Computed values

Calculations on BaAgSeF (P4/nmm) with DFT (r2SCAN) yield a Vzz(Se) of 5.56 ×10²¹ V/m², a ηQ(Se) of 0.00, a Vzz(F) of 0.35 ×10²¹ V/m² and a ηQ(F) of 0.00.

With r2SCAN+U, we obtain for NiScTeO6 (P4_2nm, #102) a Vzz(Ni) of -8.90 ×10²¹ V/m², a ηQ(Ni) of 0.84, a Ni quadrupolar coupling constant CQ (absolute value) of 34.9 MHz, a highest NQR transition frequency for Ni of 19.4 MHz, a Vzz(Sc) of -2.97 ×10²¹ V/m² and a ηQ(Sc) of 0.19.

With DFT (r2SCAN), we obtain for Sc2MgAg2Au2In (P-4m2, #115) a Vzz(Mg) of -0.06 ×10²¹ V/m², a ηQ(Mg) of 0.00, a Mg quadrupolar coupling constant CQ (absolute value) of 0.283 MHz, a highest NQR transition frequency for Mg of 0.085 MHz, a Vzz(Ag) of 1.11 ×10²¹ V/m² and a ηQ(Ag) of 0.63.

Calculations on MgPd6As (P4/mmm) with DFT (r2SCAN) yield a Vzz(Mg) of 0.22 ×10²¹ V/m², a ηQ(Mg) of 0.00, a Mg quadrupolar coupling constant CQ (absolute value) of 1.08 MHz, a highest NQR transition frequency for Mg of 0.324 MHz, a Vzz(As) of 0.80 ×10²¹ V/m² and a ηQ(As) of 0.00.

With DFT (r2SCAN), we obtain for Sc4Pd5Zn (P4/mmm, #123) a Vzz(Zn) of 0.41 ×10²¹ V/m², a ηQ(Zn) of 0.00, a Zn quadrupolar coupling constant CQ (absolute value) of 1.20 MHz and a highest NQR transition frequency for Zn of 0.360 MHz.

Calculations on Na3Sr2EuBiSb2 (Amm2, #38) with r2SCAN+rVV10 yield a Vzz(Sr) of 5.02 ×10²¹ V/m², a ηQ(Sr) of 0.15, a Sr quadrupolar coupling constant CQ (absolute value) of 37.1 MHz, a highest NQR transition frequency for Sr of 6.16 MHz, a Vzz(Eu) of 10.6 ×10²¹ V/m² and a ηQ(Eu) of 0.00.

With DFT (r2SCAN), we obtain for Rb3KMg2Sn2 (Pm, #6) a Vzz(K) of -0.99 ×10²¹ V/m², a ηQ(K) of 0.59, a K quadrupolar coupling constant CQ (absolute value) of 1.45 MHz, a highest NQR transition frequency for K of 0.764 MHz, a Vzz(Mg) of -4.03 ×10²¹ V/m² and a ηQ(Mg) of 0.09.

Calculations on TlVO3 (Pbcm) with DFT (r2SCAN) yield a Vzz(Tl) of -7.68 ×10²¹ V/m², a ηQ(Tl) of 0.84, a Vzz(V) of -3.56 ×10²¹ V/m², a ηQ(V) of 0.94, a V quadrupolar coupling constant CQ (absolute value) of 4.47 MHz and a highest NQR transition frequency for V of 0.867 MHz.

With DFT (r2SCAN), we obtain for Na2SrSn4 (C2/c) a Vzz(Na) of 0.48 ×10²¹ V/m², a ηQ(Na) of 0.77, a Na quadrupolar coupling constant CQ (absolute value) of 1.20 MHz, a highest NQR transition frequency for Na of 0.656 MHz, a Vzz(Sr) of -1.07 ×10²¹ V/m² and a ηQ(Sr) of 0.61.

Calculations on CuNiS2 (Cmc2_1, #36) with DFT (r2SCAN) yield a Vzz(Cu) of 9.05 ×10²¹ V/m², a ηQ(Cu) of 0.14, a Cu quadrupolar coupling constant CQ (absolute value) of 48.1 MHz, a highest NQR transition frequency for Cu of 24.2 MHz, a Vzz(Ni) of -1.61 ×10²¹ V/m² and a ηQ(Ni) of 0.56.

With DFT (r2SCAN), we obtain for TmPd2Ge (Pnma) a Vzz(Pd) of -5.25 ×10²¹ V/m², a ηQ(Pd) of 0.55, a Pd quadrupolar coupling constant CQ (absolute value) of 83.7 MHz, a highest NQR transition frequency for Pd of 23.9 MHz, a Vzz(Ge) of 5.38 ×10²¹ V/m² and a ηQ(Ge) of 0.53.

With r2SCAN+rVV10, we obtain for Cs2HgIBr3 (P2_1/m, #11) a Vzz(I) of 55.8 ×10²¹ V/m², a ηQ(I) of 0.11, an I quadrupolar coupling constant CQ (absolute value) of 928 MHz and a highest NQR transition frequency for I of 278 MHz.

With DFT (r2SCAN), we obtain for Ti4Co2Al5 (P2/m) a Vzz(Co) of 7.16 ×10²¹ V/m², a ηQ(Co) of 0.24, a Co quadrupolar coupling constant CQ (absolute value) of 72.7 MHz and a highest NQR transition frequency for Co of 15.5 MHz.

Calculations on TlCaVCl6 (P312, #149) with r2SCAN+U+rVV10 yield a Vzz(V) of 7.37 ×10²¹ V/m², a ηQ(V) of 0.00, a V quadrupolar coupling constant CQ (absolute value) of 9.27 MHz, a highest NQR transition frequency for V of 1.99 MHz, a Vzz(Cl) of 8.77 ×10²¹ V/m² and a ηQ(Cl) of 0.52.

With DFT (r2SCAN), we obtain for La2YbS4 (I-42d, #122) a Vzz(La) of 7.00 ×10²¹ V/m², a ηQ(La) of 0.22, a La quadrupolar coupling constant CQ (absolute value) of 34.9 MHz, a highest NQR transition frequency for La of 7.43 MHz, a Vzz(S) of -1.56 ×10²¹ V/m² and a ηQ(S) of 0.84.

Calculations on La2Ni4GaSi (P-3m1) with DFT (r2SCAN) yield a Vzz(La) of -14.4 ×10²¹ V/m², a ηQ(La) of 0.00, a La quadrupolar coupling constant CQ (absolute value) of 71.7 MHz, a highest NQR transition frequency for La of 15.4 MHz, a Vzz(Ga) of 9.73 ×10²¹ V/m² and a ηQ(Ga) of 0.00.

Calculations on La3RhO7 (Cmcm, #63) with DFT (r2SCAN) yield a Vzz(Rh) of 13.7 ×10²¹ V/m² and a ηQ(Rh) of 0.95.

Calculations on FrHPo (Amm2, #38) with r2SCAN+rVV10 yield a Vzz(H) of 3.00 ×10²¹ V/m², a ηQ(H) of 0.01, a H quadrupolar coupling constant CQ (absolute value) of 0.207 MHz, a highest NQR transition frequency for H of 0.156 MHz, a Vzz(Po) of 176 ×10²¹ V/m² and a ηQ(Po) of 0.02.

Calculations on BaLaN4 (C2) with DFT (r2SCAN) yield a Vzz(Ba) of 5.60 ×10²¹ V/m², a ηQ(Ba) of 0.07, a Ba quadrupolar coupling constant CQ (absolute value) of 32.0 MHz, a highest NQR transition frequency for Ba of 16.0 MHz, a Vzz(La) of 9.44 ×10²¹ V/m² and a ηQ(La) of 0.28.

Calculations on BaIr4Se8 (C2/m, #12) with DFT (r2SCAN) yield a Vzz(Ba) of -17.8 ×10²¹ V/m², a ηQ(Ba) of 0.74, a Ba quadrupolar coupling constant CQ (absolute value) of 101 MHz and a highest NQR transition frequency for Ba of 55.1 MHz.

With DFT (r2SCAN), we obtain for TiPdAu4 (C2/m) a Vzz(Ti) of 2.74 ×10²¹ V/m², a ηQ(Ti) of 0.21, a Ti quadrupolar coupling constant CQ (absolute value) of 16.4 MHz, a highest NQR transition frequency for Ti of 3.49 MHz, a Vzz(Pd) of 12.2 ×10²¹ V/m² and a ηQ(Pd) of 0.15.

With r2SCAN+U, we obtain for MgVP2O7 (P-1) a Vzz(Mg) of -1.80 ×10²¹ V/m², a ηQ(Mg) of 0.49, a Mg quadrupolar coupling constant CQ (absolute value) of 8.68 MHz, a highest NQR transition frequency for Mg of 2.50 MHz, a Vzz(V) of 4.12 ×10²¹ V/m² and a ηQ(V) of 0.61.

Calculations on NbNi14Sn (P4/mmm) with DFT (r2SCAN) yield a Vzz(Nb) of -4.08 ×10²¹ V/m², a ηQ(Nb) of 0.10, a Nb quadrupolar coupling constant CQ (absolute value) of 31.5 MHz, a highest NQR transition frequency for Nb of 5.25 MHz, a Vzz(Sn) of 1.40 ×10²¹ V/m² and a ηQ(Sn) of 0.66.

With DFT (r2SCAN), we obtain for YSc2SnN (P4/mmm, #123) a Vzz(Y) of -14.1 ×10²¹ V/m², a ηQ(Y) of 0.00, a Vzz(Sc) of -8.35 ×10²¹ V/m², a ηQ(Sc) of 0.02, a Sc quadrupolar coupling constant CQ (absolute value) of 44.4 MHz and a highest NQR transition frequency for Sc of 9.52 MHz.

With DFT (r2SCAN), we obtain for Na3Sm2YS6 (C2/m, #12) a Vzz(Y) of 1.14 ×10²¹ V/m² and a ηQ(Y) of 0.14.

Calculations on PtC10N2H8Br2Cl2 (P-1, #2) with r2SCAN+rVV10 yield a Vzz(N) of -3.85 ×10²¹ V/m², a ηQ(N) of 0.04, a N quadrupolar coupling constant CQ (absolute value) of 1.90 MHz, a highest NQR transition frequency for N of 1.45 MHz, a Vzz(Br) of 77.9 ×10²¹ V/m² and a ηQ(Br) of 0.08.

With DFT (r2SCAN), we obtain for Na2Ba6Cr2Ru2O17 (P63/mmc) a Vzz(Na) of -0.51 ×10²¹ V/m², a ηQ(Na) of 0.06, a Na quadrupolar coupling constant CQ (absolute value) of 1.28 MHz, a highest NQR transition frequency for Na of 0.642 MHz, a Vzz(Cr) of 9.63 ×10²¹ V/m² and a ηQ(Cr) of 0.12.

With DFT (r2SCAN), we obtain for HfAsTe (Immm) a Vzz(Hf) of -9.77 ×10²¹ V/m², a ηQ(Hf) of 0.04, a Hf quadrupolar coupling constant CQ (absolute value) of 796 MHz, a highest NQR transition frequency for Hf of 171 MHz, a Vzz(As) of 24.1 ×10²¹ V/m² and a ηQ(As) of 0.20.

With DFT (r2SCAN), we obtain for Sr2AgO2F (R-3m, #166) a Vzz(O) of 8.51 ×10²¹ V/m², a ηQ(O) of 0.00, an O quadrupolar coupling constant CQ (absolute value) of 5.27 MHz, a highest NQR transition frequency for O of 1.58 MHz, a Vzz(F) of -1.72 ×10²¹ V/m² and a ηQ(F) of 0.00.

Calculations on C12H17MnN3 (P-1, #2) with r2SCAN+rVV10 yield a Vzz(Mn) of 5.20 ×10²¹ V/m², a ηQ(Mn) of 0.54, a Mn quadrupolar coupling constant CQ (absolute value) of 41.5 MHz and a highest NQR transition frequency for Mn of 11.9 MHz.

With DFT (r2SCAN), we obtain for MgAg5Al2 (I4/mmm, #139) a Vzz(Mg) of -0.50 ×10²¹ V/m², a ηQ(Mg) of 0.00, a Mg quadrupolar coupling constant CQ (absolute value) of 2.38 MHz, a highest NQR transition frequency for Mg of 0.715 MHz, a Vzz(Al) of -0.71 ×10²¹ V/m² and a ηQ(Al) of 0.85.

Calculations on Sr2Fe(PO4)3 (C2/c) with r2SCAN+U yield a Vzz(Sr) of -4.62 ×10²¹ V/m², a ηQ(Sr) of 0.54, a Sr quadrupolar coupling constant CQ (absolute value) of 34.1 MHz, a highest NQR transition frequency for Sr of 5.54 MHz, a Vzz(Fe) of 7.72 ×10²¹ V/m² and a ηQ(Fe) of 0.34.